Computed values

At the r2SCAN+rVV10 with HSE06 band edges level, orthorhombic InPO$_{4}$(010)/orthorhombic InGaN$_{2}$(110) [wurtzite (10-10)] shows a valence offset (film less substrate) of -0.95 eV and a conduction offset (film less substrate) of 1.98 eV.

At the r2SCAN+rVV10 with HSE06 band edges level, C2/c Ta2O5(100) on Fm-3m HfO2(110) shows a valence offset (film less substrate) of -0.20 eV and a conduction offset (film less substrate) of -0.94 eV.

According to r2SCAN+rVV10 with HSE06 band edges, hexagonal MoTe$_{2}$(0001)/rhombohedral Ba$_{3}$Nb$_{2}$O$_{8}$(0001) has a valence offset (film less substrate) of 1.00 eV and a conduction offset (film less substrate) of -3.98 eV.

According to r2SCAN+rVV10 with HSE06 band edges, rock-salt LiF(100)/cubic BaS(100) has a valence offset (film less substrate) of -4.61 eV and a conduction offset (film less substrate) of 4.18 eV.

According to r2SCAN+rVV10 with HSE06 band edges, trigonal La$_{2}$O$_{3}$(01$\bar{1}$1)/cubic BeSe(110) has a valence offset (film less substrate) of -0.870 eV and a conduction offset (film less substrate) of 1.07 eV.

According to r2SCAN+rVV10 with HSE06 band edges, rock-salt NaH(100)/cubic GaAs(110) has a valence offset (film less substrate) of -1.95 eV and a conduction offset (film less substrate) of 1.64 eV.

According to r2SCAN+rVV10 with HSE06 band edges, R-3m RbTbSe2(10-14) on P2/c InNbO4(110) (remark: 4f levels left out) has a valence offset (film less substrate) of 3.09 eV and a conduction offset (film less substrate) of 0.76 eV.

According to r2SCAN+rVV10 with HSE06 band edges, 6H SiC(10$\bar{1}$0)/orthorhombic CaSc$_{2}$O$_{4}$(101) has a valence offset (film less substrate) of 2.13 eV and a conduction offset (film less substrate) of -0.15 eV.

According to r2SCAN+rVV10 with HSE06 band edges, rhombohedral RbNdSe$_{2}$(10$\bar{1}$4)/tetragonal PbTiO$_{3}$(100) (remark: 4f levels left out) has a valence offset (film less substrate) of 1.50 eV and a conduction offset (film less substrate) of 1.15 eV.

At the r2SCAN+rVV10 with HSE06 band edges level, cubic MgAl$_{2}$O$_{4}$(111)/orthorhombic Ca$_{2}$SnO$_{4}$(010) shows a valence offset (film less substrate) of -1.10 eV and a conduction offset (film less substrate) of 1.70 eV.

According to r2SCAN+rVV10 with HSE06 band edges, P42/mnm GeO2(100) on R-3c Ba3W2O9(11-20) has a valence offset (film less substrate) of -2.76 eV and a conduction offset (film less substrate) of -3.94 eV.

At the r2SCAN+rVV10 with HSE06 band edges level, tetragonal Ba$_{3}$In$_{2}$O$_{6}$(001)/tetragonal BaTiO$_{3}$(110) shows a valence offset (film less substrate) of 1.11 eV and a conduction offset (film less substrate) of -0.0539 eV.

According to r2SCAN+rVV10 with HSE06 band edges, orthorhombic Pb$_{3}$O$_{4}$(110)/cubic Si(111) has a valence offset (film less substrate) of -0.91 eV.

At the r2SCAN+rVV10 with HSE06 band edges level, orthorhombic Sb$_{2}$Se$_{3}$(100)/cubic LaP(100) shows a valence offset (film less substrate) of -1.06 eV and a conduction offset (film less substrate) of 0.21 eV.

According to r2SCAN+rVV10 with HSE06 band edges, 1:2 ordered perovskite Ba$_{3}$MgNb$_{2}$O$_{9}$(0001)/hexagonal MoSe$_{2}$(0001) has a valence offset (film less substrate) of 0.152 eV and a conduction offset (film less substrate) of 3.01 eV.

At the r2SCAN+rVV10 with HSE06 band edges level, trigonal CaMg$_{2}$N$_{2}$(0001)/tetragonal Ca$_{4}$As$_{2}$O(001) shows a valence offset (film less substrate) of -0.67 eV and a conduction offset (film less substrate) of 0.77 eV.

At the r2SCAN+rVV10 with HSE06 band edges level, F-43m ZrCoBi(110) on R-3m NaHF2(11-20) shows a valence offset (film less substrate) of 6.60 eV and a conduction offset (film less substrate) of -1.51 eV.

According to r2SCAN+rVV10 with HSE06 band edges, cubic ErAuSn(100)/cubic BaZrO$_{3}$(100) (remark: 4f levels left out) has a valence offset (film less substrate) of 4.35 eV and a conduction offset (film less substrate) of -0.30 eV.

At the r2SCAN+rVV10 with dielectric-dependent hybrid r2SCAN band edges level, γ-AgI(110)/chalcopyrite ZnSnSb$_{2}$(110) (remark: not checked against measurements) shows a valence offset (film less substrate) of -1.59 eV and a conduction offset (film less substrate) of 1.06 eV.

According to r2SCAN+rVV10 with HSE06 band edges, cubic LiBr(100)/cubic CuCl(110), coincidence cell 2 has a valence offset (film less substrate) of -1.45 eV and a conduction offset (film less substrate) of 2.32 eV.

At the r2SCAN+rVV10 with HSE06 band edges level, tetragonal AgIn$_{5}$Se$_{8}$(001)/tetragonal BaCu$_{2}$O$_{2}$(001) shows a valence offset (film less substrate) of -0.89 eV and a conduction offset (film less substrate) of -2.30 eV.

According to r2SCAN+rVV10 with HSE06 band edges, fluorite CaF$_{2}$(111)/rock-salt LiF(100) has a valence offset (film less substrate) of -0.15 eV and a conduction offset (film less substrate) of -2.50 eV.

According to r2SCAN+rVV10 with HSE06 band edges, I-42d AgGaSe2(110) on I-42d AgInS2(110), fit 2 (remark: not checked against measurements) has a valence offset (film less substrate) of 0.35 eV and a conduction offset (film less substrate) of 0.28 eV.

According to r2SCAN+rVV10 with HSE06 band edges, hexagonal BN(0001)/zinc-blende ZnTe(110) has a valence offset (film less substrate) of -1.21 eV and a conduction offset (film less substrate) of 2.27 eV.

According to r2SCAN+rVV10 with HSE06 band edges, trigonal CaI$_{2}$(0001)/rhombohedral InSe(0001), coincidence cell 2 has a valence offset (film less substrate) of -1.31 eV and a conduction offset (film less substrate) of 1.84 eV.

According to r2SCAN+rVV10 with HSE06 band edges, rhombohedral InF$_{3}$(01$\bar{1}$2)/cubic ZnSe(110) has a valence offset (film less substrate) of -4.62 eV and a conduction offset (film less substrate) of -0.521 eV.

At the r2SCAN+rVV10 with HSE06 band edges level, rhombohedral BiAlO$_{3}$(11$\bar{2}$0)/zinc-blende ZnTe(110) shows a valence offset (film less substrate) of -2.31 eV and a conduction offset (film less substrate) of -0.660 eV.

According to r2SCAN+rVV10 with HSE06 band edges, cubic SnTe(100)/tetragonal BaTiO$_{3}$(100) has a valence offset (film less substrate) of 3.55 eV and a conduction offset (film less substrate) of 0.524 eV.

According to r2SCAN+rVV10 with HSE06 band edges, trigonal BaMg$_{2}$P$_{2}$(0001)/cubic Ba$_{2}$MgWO$_{6}$(111) has a valence offset (film less substrate) of 3.44 eV and a conduction offset (film less substrate) of 0.91 eV.

At the r2SCAN+rVV10 with HSE06 band edges level, tetragonal ZnP$_{2}$(001)/cubic Rb$_{2}$SnCl$_{6}$(111), coincidence cell 2 shows a valence offset (film less substrate) of 2.96 eV and a conduction offset (film less substrate) of 1.31 eV.

According to r2SCAN+rVV10 with HSE06 band edges, trigonal BaMg$_{2}$As$_{2}$(0001)/trigonal SrMg$_{2}$As$_{2}$(0001), coincidence cell 3 has a valence offset (film less substrate) of -0.0200 eV and a conduction offset (film less substrate) of -0.305 eV.

At the r2SCAN+rVV10 with HSE06 band edges level, hexagonal WSe$_{2}$(0001)/cubic RbI(100) shows a valence offset (film less substrate) of 1.03 eV and a conduction offset (film less substrate) of -2.16 eV.